Na₃PO₄ (I-42m) by a learned potential, harmonic, at constant volume, on a structure that the potential relaxed and DFT didn't -> harmonic phonon heat capacity at 298 K calculated with a machine-learned potential 145.6 J/(mol K) [experiment: Na3PO4 (tetragonal, P-421c): heat capacity = 153.47 J/(mol K) (298 K)]
Sn₃InBa (I4mm) by a learned potential, harmonic, at constant volume, on a structure that the potential relaxed and DFT didn't -> harmonic phonon heat capacity at 298 K calculated with a machine-learned potential 122.5 J/(mol K)
Ta₃As₂O₁₀F (C2) by a learned potential, harmonic, at constant volume, on a structure that the potential relaxed and DFT didn't -> harmonic phonon heat capacity at 298 K calculated with a machine-learned potential 296 J/(mol K)
CsON3H2 (Pnma) by a learned potential, harmonic, at constant volume, on a structure that the potential relaxed and DFT didn't -> harmonic phonon heat capacity at 298 K calculated with a machine-learned potential 108.5 J/(mol K)
RhTcSrSi₂ (P4/nmm) by a learned potential, harmonic, at constant volume, on a structure that the potential relaxed and DFT didn't -> harmonic phonon heat capacity at 298 K calculated with a machine-learned potential 112.0 J/(mol K)
KMnVO4 (I212121) by a learned potential, harmonic, at constant volume, on a structure that the potential relaxed and DFT didn't -> harmonic phonon heat capacity at 298 K calculated with a machine-learned potential 135.1 J/(mol K)
LaP₃O₉ (P2₁/c) by a learned potential, harmonic, at constant volume, on a structure that the potential relaxed and DFT didn't -> harmonic phonon heat capacity at 298 K calculated with a machine-learned potential 203 J/(mol K)
Ca3B3AsH12 (P-43m) by a learned potential, harmonic, at constant volume, on a structure that the potential relaxed and DFT didn't -> harmonic phonon heat capacity at 298 K calculated with a machine-learned potential 230 J/(mol K)
IrGdH₂ (Cmcm), element: H by a learned potential, harmonic, at constant volume, on a structure that the potential relaxed and DFT didn't -> harmonic phonon heat capacity at 298 K calculated with a machine-learned potential 56.4 J/(mol K)
CuYSb₂ (P4/nmm), element: Sb by a learned potential, harmonic, at constant volume, on a structure that the potential relaxed and DFT didn't -> harmonic phonon heat capacity at 298 K calculated with a machine-learned potential 96.4 J/(mol K)
Zr2Rh (P6222) by a learned potential, harmonic, at constant volume, on a structure that the potential relaxed and DFT didn't -> harmonic phonon heat capacity at 298 K calculated with a machine-learned potential 72.3 J/(mol K)
Ge₄Ir₂S₅ (Cmc2₁) by a learned potential, harmonic, at constant volume, on a structure that the potential relaxed and DFT didn't -> harmonic phonon heat capacity at 298 K calculated with a machine-learned potential 243 J/(mol K)
OsGd₂H₆ (Fm-3m), element: H by a learned potential, harmonic, at constant volume, on a structure that the potential relaxed and DFT didn't -> harmonic phonon heat capacity at 298 K calculated with a machine-learned potential 111.6 J/(mol K)
Nb₄Ba₂CsN₈ (I4/mmm) by a learned potential, harmonic, at constant volume, on a structure that the potential relaxed and DFT didn't -> harmonic phonon heat capacity at 298 K calculated with a machine-learned potential 296 J/(mol K)
RbCs₂I₃ (C2/m) by a learned potential, harmonic, at constant volume, on a structure that the potential relaxed and DFT didn't -> harmonic phonon heat capacity at 298 K calculated with a machine-learned potential 148.8 J/(mol K)
TiCrH3 (P4/nmm), element: H by a learned potential, harmonic, at constant volume, on a structure that the potential relaxed and DFT didn't -> harmonic phonon heat capacity at 298 K calculated with a machine-learned potential 50.5 J/(mol K)
HfCoGe (P-62m) by a learned potential, harmonic, at constant volume, on a structure that the potential relaxed and DFT didn't -> harmonic phonon heat capacity at 298 K calculated with a machine-learned potential 70.2 J/(mol K)
Ag2BaO2 (I41/amd), element: Ba by PET-OMAD, harmonic, at constant volume, on a structure that the potential relaxed and DFT didn't -> harmonic phonon heat capacity at 298 K calculated with a machine-learned potential 111.5 J/(mol K)
RbBeVS4 (I-4) by a learned potential, harmonic, at constant volume, on a structure that the potential relaxed and DFT didn't -> harmonic phonon heat capacity at 298 K calculated with a machine-learned potential 148.4 J/(mol K)
NaCu3In5 (P6/mmm), element: Na by a learned potential, harmonic, at constant volume, on a structure that the potential relaxed and DFT didn't -> harmonic phonon heat capacity at 298 K calculated with a machine-learned potential 217.8 J/(mol K)
AlBiB₂O₆ (C2) by a learned potential, harmonic, at constant volume, on a structure that the potential relaxed and DFT didn't -> harmonic phonon heat capacity at 298 K calculated with a machine-learned potential 152 J/(mol K)
Pt₄SiH₂ (I4/mmm), element: H by a learned potential, harmonic, at constant volume, on a structure that the potential relaxed and DFT didn't -> harmonic phonon heat capacity at 298 K calculated with a machine-learned potential 145.6 J/(mol K)
ScCuRaSe₃ (Cmcm) by PET-MAD, harmonic, at constant volume, on a structure that the potential relaxed and DFT didn't -> harmonic phonon heat capacity at 298 K calculated with a machine-learned potential 144.6 J/(mol K)
NiTaH₂ (Cmcm), element: H by a learned potential, harmonic, at constant volume, on a structure that the potential relaxed and DFT didn't -> harmonic phonon heat capacity at 298 K calculated with a machine-learned potential 51.2 J/(mol K)